ZrMoO5 (space group I4mm) by DFT-PBE => unit-cell volume (14 atoms) 278.4 Å³
diplatinum silicide (space group #225) by LAK => cell volume V 189.7 Å³, number of formula units Z 4